Na₂Al₄O₇ (space group #2) by DFT-PBEsol -> crystal density 3.30 g/cm3, E_hull (compound itself excluded from the hull) 34 meV/atom
La2BiO2 (space group P21/c) by DFT-r2SCAN -> crystal density 7.21 g/cm3, E_hull (compound itself excluded from the hull) -107 meV/atom, atomization energy per atom 6.10 eV atom⁻¹